Within DFT (r2SCAN), HfCrN [Cmmm] (remark: another spin order may be lower) is found to have a magnetic moment per formula unit of 1.68 μB.
NaBVO4 [I-4, tetragonal] was studied in DFT (LDA) (remark: another spin order may be lower), where its magnetic moment per formula unit equals 1.00 μB.
Within DFT (LDA), penroseite (NiSe2) is found to have a magnetic moment per formula unit of 0.00 μB.
D019 MoCo3 [P63/mmc] was studied in DFT (r2SCAN) (remark: other calculations of this phase find no net moment), where its magnetic moment per formula unit equals 1.94 μB.
LiMoP2O8 [P21/c] was studied in WC (remark: another spin order may be lower), where its magnetic moment per formula unit equals 1.00 μB.
Co3CrO8H4 [P-1, triclinic] was studied in r²SCAN+rVV10, where its magnetic moment per formula unit equals 0.00 μB.
Within r²SCAN+rVV10, La3AlC [Pm-3m] is found to have a magnetic moment per formula unit of 0.00 μB.
Mn2LaAsF4 [I-4m2, tetragonal] was studied in r²SCAN+U, where its magnetic moment per formula unit equals 0.00 μB.
Within PBE+U, Cu3ZnV8O16 [C2] (remark: another spin order may be lower) is found to have a magnetic moment per formula unit of 1.01 μB.
the iron cobalt boride FeCoB2 [Pmn21, orthorhombic] was studied in DFT-PBE, where its magnetic moment per formula unit equals 1.06 μB.
intermetallic Fe5Ni7 [P4/mmm, tetragonal] was studied in DFT (r2SCAN), where its magnetic moment per formula unit equals 19.00 μB.
Mn4Tl4KCs7Br12Cl12 [C2, monoclinic] was studied in r²SCAN+rVV10, where its magnetic moment per formula unit equals 0.00 μB.
Within DFT-PBEsol, UTl3 [Pm-3m] is found to have a magnetic moment per formula unit of 0.00 μB.
Within DFT (r2SCAN), the thorium titanium oxide ThTi2O6 [C2/c, monoclinic] is found to have a magnetic moment per formula unit of 0.00 μB.
Within r²SCAN+rVV10, the neptunium selenide NpSe3 [P21/m, monoclinic] is found to have a magnetic moment per formula unit of 0.00 μB.
intermetallic LiNiAl2 [Fm-3m, cubic] was studied in DFT (r2SCAN), where its magnetic moment per formula unit equals 0.00 μB.